First-principles data

Formula	Space group	Method	Result
Ca3Nb2O8	C2/m	DFT (PBEsol)	cell volume V (Z = 2) 373.4 Å³
molybdenum tungsten selenide (Mo3WSe12)	P-1, no. 2	hybrid DFT (HSE06)	unit cell volume 362.1 Å³; number of formula units Z 1; volume per atom 22.63 Å³
BaGa2AsH2	Cm, no. 8	DFT (r2SCAN)	conventional cell volume 497.0 Å³; number of atoms in the cell 24
FeV2S6	C2/m	r2SCAN+D3(BJ)	unit cell volume (18 atoms) 303.6 Å³
calcium gallium nitride (Ca3GaN3)	P6_3/m, no. 176	DFT (r2SCAN)	conventional cell volume 224.0 Å³; number of atoms in the cell 14
thorium molybdenum boride (ThMoB4)	Cmmm, no. 65	SevenNet-0 (machine-learned potential)	conventional cell volume (24 atoms) 274.3 Å³; volume per atom 11.43 Å³
intermetallic Ti2Mo	Cmcm, no. 63	HSEsol+SOC	unit cell volume (Z = 4) 191.0 Å³
BiSbSe3	Pnma	r2SCAN+rVV10	volume of the unit cell (Z = 4) 594.0 Å³